DFT results

PET-OMAD-S (machine-learned potential) predicts that RuSn₂ (I4/mcm) has a volume of the unit cell of 230.1 Å³ and a number of atoms in the cell of 12. DFT-PBEsol predicts that Al₃Ti₂ (C2/m) has a volume of the unit cell of 1251 Å³ and a number of formula units Z of 16. MACE-MPA-0 (a learned potential that was trained on PBE), at its own relaxed structure and not DFT's predicts that Heusler Co₂GeMn has a volume of the unit cell (Z = 4) of 188.8 Å³. DFT (LDA) predicts that Al₂NP (R3̄m) has a volume of the unit cell (hexagonal axes, 12 atoms) of 138.8 Å³ and a volume per atom of 11.56 Å³. DFT-HSE06 gives Ge₂O₇Sr₃ (I4/mmm) a volume of the unit cell of 290.2 Å³ and a number of formula units Z of 2. DFT-HSE06 gives tetragonal scheelite BiVO4 (I41/a) a volume of the unit cell (24 atoms) of 303.7 Å³. DFT-r2SCAN predicts that AlIr₂ (P2/m) has a volume of the unit cell (12 atoms) of 166.4 Å³. DFT-r2SCAN predicts that Ge₂PbTe₃ (P3̄m1) has a volume of the unit cell of 175.7 Å³ and a number of formula units Z of 1. DFT-r2SCAN predicts that Ti4Zn2O (Fd-3m) has a volume of the unit cell of 1539 Å³ and a number of atoms in the cell of 112. PET-MAD-S 1.6 (machine-learned potential) gives Al₃SSe₂ (C2/c) a volume of the unit cell of 449.8 Å³ and a number of atoms in the cell of 24. r2SCAN+rVV10 gives NpBr2F (R3m) a volume of the unit cell (hexagonal axes) of 311.2 Å³, a number of formula units Z of 3 and a volume per atom of 25.93 Å³. DFT-HSE06 predicts that Bi₃Ca₂Cd₂K₄Sb (Fmm2) has a volume of the unit cell (48 atoms) of 1746 Å³. DFT (LDA) predicts that Se2S (P1) has a volume of the unit cell of 66.01 Å³ and a number of formula units Z of 1. DFT-PBEsol predicts that FeGaIrNi (F4̄3m) has a volume of the unit cell (Z = 4) of 201.0 Å³. PET-OMat-S (machine-learned potential) predicts that O₅TiW (Amm2) has a volume of the unit cell (Z = 2) of 188.2 Å³. DFT-r2SCAN gives AlRhSc₄ (F4̄3m) a volume of the unit cell of 1997 Å³ and a number of atoms in the cell of 96. DFT-r2SCAN predicts that GaGdH (Cmcm) has a volume of the unit cell (Z = 4) of 196.0 Å³. DFT (LDA) gives SeI2 (P42/mnm) a volume of the unit cell (6 atoms) of 230.5 Å³. DFT-r2SCAN predicts that CaMg₂Rh (Cmcm) has a volume of the unit cell (Z = 4) of 355.2 Å³ and a volume per atom of 22.20 Å³. AM05 predicts that LiORbS (P3m1) has a volume of the unit cell (Z = 2) of 183.7 Å³. AM05 predicts that CsNaSe (P6̄m2) has a volume of the unit cell (Z = 1) of 109.4 Å³. HISS predicts that CaO₈TeZr₂ (Cmmm) has a volume of the unit cell of 301.6 Å³ and a number of formula units Z of 2. DFT-r2SCAN gives Na2Zn2AsP (Pmmn) a volume of the unit cell of 249.5 Å³ and a number of formula units Z of 2. DFT-r2SCAN gives C₆Nb₃Si₂Ta (P3m1) a volume of the unit cell of 154.9 Å³ and a number of formula units Z of 1. DFT (LDA) gives PtRhTiV (Pmmm) a volume of the unit cell of 55.11 Å³, a number of formula units Z of 1 and a volume per atom of 13.78 Å³. rVV10 gives AtBr₂I (Cmc2₁) a volume of the unit cell of 628.4 Å³ and a number of atoms in the cell of 16. DFT-r2SCAN predicts that Au₂CoO₅ (C2) has a volume of the unit cell (64 atoms) of 790.4 Å³. DFT (LDA) gives rutile-type silicon(IV) oxide a volume of the unit cell of 46.09 Å³ and a number of formula units Z of 2. DFT-PBEsol gives AlGa₂InP₄ (Amm2) a volume of the unit cell of 343.4 Å³ and a number of formula units Z of 2. DFT-PBEsol predicts that BeSnPSb (Cc) has a volume of the unit cell (Z = 4) of 370.6 Å³ and a volume per atom of 23.16 Å³. r2SCAN+D4 gives SeTeTi (P3m1) a volume of the unit cell of 75.39 Å³, a number of atoms in the cell of 3 and a volume per atom of 25.13 Å³. DFT-PBEsol predicts that Cu₄Zn₅ (I4/mmm) has a volume of the unit cell of 224.4 Å³, a number of formula units Z of 2 and a volume per atom of 12.46 Å³.